Simulation summary

We ran optB86b-vdW on TiZrZn2 [P4/mmm] and found that its formation enthalpy is -0.25 eV atom⁻¹.
When silver indium disulfide [P3m1] is calculated with GGA-PBEsol (remark: doubtful), the Fermi velocity averaged over the Fermi surface is 2.655 10⁵ m/s.